Calculated properties

r²SCAN predicts that monoclinic V5Ni7 (space group #12) has a net moment of 0.00 μB per formula unit. r²SCAN+rVV10 predicts that chalcopyrite CuInTe2 has a net moment per formula unit of 0.00 μB.